- LaCu6Ga6 [#71]: r2SCAN bulk resistivity times mean free path along the axis where the product is largest 18.3 ×10⁻¹⁶ Ω m²
- NbNi2Pt8 [C2/m]: r2SCAN bulk resistivity times mean free path along the axis where the product is largest 17.1 ×10⁻¹⁶ Ω m², current spin polarisation P 7 %